First-principles data

AlBLi₂O₄ (I4̄) / r2SCAN / volume of the unit cell (Z = 2) 137.8 Å³
GeO₆Te₂ (P2₁/c) / r²SCANh / volume of the unit cell (Z = 2) 274.5 Å³
Cs₂H₆Pt (Fm3̄m) / PET-MAD-S 1.6 (machine-learned potential) / volume of the unit cell 735.4 Å³ / number of formula units Z 4
AgAlSeTe (Cc) / HSE06 / volume of the unit cell 443.2 Å³ / number of formula units Z 4